Computed values

La4Sb2O (space group I4/mmm) / r²SCAN+rVV10 / minimum lanthanum–oxygen bond distance d_min 2.39 Å / minimum lanthanum–antimony bond distance d_min 3.28 Å
C4H8O8V (space group Aea2, No. 41) / r²SCAN+U+rVV10 / site-resolved magnetic moment (V) 0.72 Bohr magnetons
C15H12N2O2 (space group P2_1, No. 4) / r²SCAN+rVV10 / energy above the ground-state hull 225 meV/atom / cohesive energy 5.23 eV/atom / crystallographic density Dx 1.47 g cm⁻³
jeppeite (Ti6K2O13) / DFT (r2SCAN) / n-type DOS effective mass 10 m_e / NC (300 K) 7.9e+20 cm⁻³ / energy offset of the second conduction band from the first 0.01 eV / hole mass 9.1 m_e / valence-band density-of-states effective mass 13 m_e / Nv at 300 K 1.1e+21 cm⁻³
perovskite YbRbF3 / DFT (r2SCAN) / unscreened intraband plasma energy 1.44 eV / lowest plasmon energy ħω_pl 0.99 eV / photon-energy span of the clear window above the plasmon 1.78 eV / total solar absorptance of an opaque surface 87 % / daylight transmittance of a 10 nm film 97 % / avg. Im ε_inter for λ from 800 to 2500 nm 0.11
La2O2Te (space group I4/mmm), (001) surface, ending in half a plane of Te over La, from the bulk band edges / DFT (r2SCAN) / surface ionization potential 6.13 eV
FeAs2 (space group Pnnm), electrons / r²SCAN + SOC (remark: The undoped crystal's own electrons and holes change the coefficient by 10 μV/K or more up to 10¹⁹ per cm³ at 600 K and up to 10²⁰ at 900 K, and the second set's often at heavier doping and lower temperature too. Those values hang on the gap, and on giving electrons and holes the same relaxation time. r2SCAN usually makes a gap too narrow. HSE06 gives these bands a gap of 1.29 eV) / 600 K Seebeck coefficient when doped to 1e+18 carriers per cubic centimeter -162 μV K⁻¹ / 600 K Seebeck coefficient when doped to 1e+19 carriers per cubic centimeter -382 μV K⁻¹ / 600 K Seebeck coefficient when doped to 1e+20 carriers per cubic centimeter -312 μV K⁻¹ / 600 K Seebeck coefficient when doped to 1e+21 carriers per cubic centimeter -141 μV K⁻¹
Ir6MnV (space group P4/mmm, No. 123) / DFT (r2SCAN) / avg. Im ε_inter for λ from 800 to 2500 nm 60